{"compound": "monoclinic Hf6C3N", "space_group": "C2, no. 5", "method": "SOGGA", "unit-cell volume [Å³]": 285.7, "number of atoms in the cell": 20}
{"compound": "NiAs-type AuSn", "method": "LDA", "unit cell volume [Å³]": 87.61, "number of atoms in the cell": 4}
{"compound": "tetragonal Co2B", "space_group": "I4/mcm, no. 140", "method": "PBEsol", "cell volume (12 atoms) [Å³]": 100.5, "volume per atom [Å³]": 8.377}
{"compound": "D019 WIr3", "space_group": "P63/mmc, no. 194", "method": "r2SCAN+rVV10", "unit cell volume [Å³]": 115.2, "number of atoms in the cell": 8}
{"compound": "orthorhombic Co2NiSi6", "space_group": "Immm, no. 71", "method": "PBE", "conventional cell volume (18 atoms) [Å³]": 232.4}
{"compound": "Sn6SiC", "space_group": "P3m1", "method": "LDA", "conventional cell volume (Z = 1) [Å³]": 212.1}
{"compound": "orthorhombic Ce2W9O27", "space_group": "Cmmm, no. 65", "method": "r2SCAN", "volume of the unit cell (Z = 2) [Å³]": 1027}
{"compound": "Ta7BiP", "space_group": "C2/m", "method": "r2SCAN+rVV10", "cell volume (144 atoms) [Å³]": 2706}
{"compound": "monoclinic Au2Ag5PdIn2", "space_group": "Pm, no. 6", "method": "PBEsol", "unit-cell volume [Å³]": 175.2, "number of formula units Z": 1, "volume per atom [Å³]": 17.52}
{"compound": "monoclinic GaAl5As6", "space_group": "Pm, no. 6", "method": "PBEsol", "cell volume (12 atoms) [Å³]": 274.7}
{"compound": "rhombohedral ScAlN2", "space_group": "R-3m, no. 166", "method": "PBEsol", "unit-cell volume (hexagonal axes) [Å³]": 234.2, "number of formula units Z": 6}
{"compound": "rhombohedral Zr2ZnN", "space_group": "R-3m, no. 166", "method": "PET-OMat-S (machine-learned potential)", "volume of the unit cell (hexagonal axes, Z = 3) [Å³]": 195.2, "volume per atom [Å³]": 16.27}
{"compound": "trigonal Mo2WS9", "space_group": "P-3m1, no. 164", "method": "PET-MAD-S 1.6 (machine-learned potential)", "unit cell volume [Å³]": 304.2, "number of atoms in the cell": 12}
{"compound": "MgCu2-type ZrFe2", "method": "PBE0", "cell volume (24 atoms) [Å³]": 376.1}
{"compound": "trigonal SrPaPd2P2", "space_group": "P-3m1, no. 164", "method": "r2SCAN", "cell volume V [Å³]": 123.1, "number of atoms in the cell": 6}
{"compound": "tetragonal YAu2Sn", "space_group": "I4/mmm, no. 139", "method": "PET-MAD-S 1.6 (machine-learned potential)", "unit-cell volume (Z = 2) [Å³]": 173.0, "volume per atom [Å³]": 21.63}
{"compound": "monoclinic SnGe2SiO8", "space_group": "C2, no. 5", "method": "PET-OMat-S (machine-learned potential)", "conventional cell volume [Å³]": 393.0, "number of formula units Z": 2}
{"compound": "rhombohedral CuAuSn", "space_group": "R-3m, no. 166", "method": "GAM", "unit cell volume (hexagonal axes) [Å³]": 381.4, "number of atoms in the cell": 18}
{"compound": "orthorhombic ZrPt", "space_group": "Cmcm, no. 63", "method": "PET-MAD (a learned potential that was trained on r2SCAN), at its own relaxed structure and not DFT's", "unit cell volume (8 atoms) [Å³]": 153.4}
{"compound": "MgS", "space_group": "F-43m", "method": "MS1", "unit cell volume (8 atoms) [Å³]": 182.4}
{"compound": "monoclinic Ag2Zn4Ga", "space_group": "C2/m, no. 12", "method": "r2SCAN", "unit cell volume [Å³]": 224.4, "number of atoms in the cell": 14}
{"compound": "monoclinic Zr6C2N3O", "space_group": "C2/m, no. 12", "method": "MACE-MPA-0 (machine-learned potential)", "unit cell volume (24 atoms) [Å³]": 299.3}
{"compound": "cubic MgTe", "space_group": "Fm-3m, no. 225", "method": "PBEsol", "unit cell volume (8 atoms) [Å³]": 206.0}
{"compound": "rhombohedral Sc2AlGaO6", "space_group": "R3, no. 146", "method": "PBEsol", "cell volume V (hexagonal axes, 30 atoms) [Å³]": 309.9, "volume per atom [Å³]": 10.33}
{"compound": "Mg4RhAu", "space_group": "Cmmm", "method": "SCAN", "cell volume V [Å³]": 208.1, "number of formula units Z": 2}
{"compound": "orthorhombic-I ZrO2", "space_group": "Pbca, no. 61", "method": "rigid-ion Morse (force field)", "unit cell volume (Z = 8) [Å³]": 272.8, "volume per atom [Å³]": 11.37}
{"compound": "LuCrSe3", "space_group": "Pnma", "method": "r2SCAN+rVV10", "volume of the conventional unit cell (20 atoms) [Å³]": 422.6, "volume per atom [Å³]": 21.13}
{"compound": "1T-GeI2", "method": "r2SCAN+U+rVV10", "cell volume V [Å³]": 106.5, "number of formula units Z": 1, "volume per atom [Å³]": 35.51}
{"compound": "rhombohedral Sb2Te3", "space_group": "R-3m", "method": "r2SCAN", "unit cell volume (hexagonal axes) [Å³]": 513.0, "number of formula units Z": 3}
{"compound": "RbLaRu2O6", "space_group": "P4/mmm", "method": "PBE", "conventional cell volume (10 atoms) [Å³]": 125.6}
{"compound": "PbZrO3", "space_group": "P21/m", "method": "r2SCAN", "unit cell volume (10 atoms) [Å³]": 139.8}
{"compound": "orthorhombic TaMo3", "space_group": "Cmmm, no. 65", "method": "PBE", "unit cell volume (8 atoms) [Å³]": 130.6, "volume per atom [Å³]": 16.32}